First-principles data

MACE-MPA-0 (machine-learned potential) predicts that La2Rh4CuBi3 [P-4m2] (remark: doubtful: it relaxed to a cell whose proportions differ from the given one's by over 8%) has a conventional cell volume of 222.2 Å³ and a number of atoms in the cell of 10.
r2SCAN meta-GGA gives rhombohedral Ba3TiS4O [R3m] a conventional cell volume (hexagonal axes) of 798.5 Å³ and a number of atoms in the cell of 27.
r²SCAN+rVV10 predicts that La3BiO4S2 [P3m1] has a conventional cell volume of 193.5 Å³ and a number of atoms in the cell of 10.
r2SCAN meta-GGA predicts that hexagonal La6InPbGe [P-6] has a conventional cell volume of 295.0 Å³ and a number of atoms in the cell of 9.